C9H5N (space group P-1)
functional: PET-MAD-S 1.6+D3(BJ) (machine-learned potential)
cell volume V (Z = 2): 335.7 Å³

NaLiAl2Se4 (space group C222_1)
functional: DFT (PBEsol)
cell volume V: 804.6 Å³
number of formula units Z: 4